HfVS4 (space group #12); r2SCAN+rVV10; shortest interatomic distance between layers: 3.48 angstrom